Computed values

CrCuF5 in C2/c, monoclinic; r2SCAN+U; E above hull 58 meV/atom; mass per unit volume 4.13 g cm⁻³
Mg2Cd3TeS4 in I-4m2, holes; HSE06+SOC; thermopower S with 1e+18 carriers/cm³ at 300 K 559 μV K⁻¹; thermopower S with 1e+19 carriers/cm³ at 300 K 367 μV K⁻¹; thermopower S with 1e+20 carriers/cm³ at 300 K 211 μV K⁻¹; thermopower S with 1e+21 carriers/cm³ at 300 K 61 μV K⁻¹
TiBa2S4 in Pnma, orthorhombic, self-localized hole; r2SCAN+rVV10; self-trapping energy 0.19 eV; trap level above the valence band edge 0.75 eV; energy cost of the lattice distortion 0.56 eV
RbBS2 in R-3c, rhombohedral; r2SCAN+rVV10; bulk modulus B_0 19 GPa
Zr2N2Te in Immm, +3% biaxial strain in the (001) plane; r2SCANh; calculated band-gap energy 1.0 eV
Cr6Ta7, (10-11)-oriented slab, about 8 Å thick; vdW-DF-cx; N(E) within ~0.2 eV of E_F 1.181 states/eV per atom
MnTlKBr4 in P21/m, monoclinic; r2SCAN+U+rVV10; net magnetization 0.0 μ_B/atom
Ir2RhHf in P4/mmm, tetragonal; DFT-r2SCAN; ε_2 at 3 eV excluding the intraband (Drude) term 27; ε_2 at 5 eV excluding the intraband (Drude) term 15